Calculated properties

Hf2ZrN4 in Cmcm | r²SCAN+SOC (remark: The undoped crystal's own electrons and holes change the coefficient by 10 μV/K or more up to 10¹⁸ per cm³ at 300 K, up to 10¹⁹ at 600 K and up to 10²⁰ at 900 K, and the second set's often at heavier doping and lower temperature too. Those values, of which some even have their sign reversed, hang on the gap, and on giving electrons and holes the same relaxation time. r2SCAN usually makes a gap too narrow. HSE06 gives these bands a gap of 0.72 eV) | intrinsic Seebeck coefficient at 300 K with DOS scattering -370 μV K⁻¹ | intrinsic Seebeck coefficient at 600 K with DOS scattering -207 μV K⁻¹ | intrinsic Seebeck coefficient at 900 K with DOS scattering -157 μV K⁻¹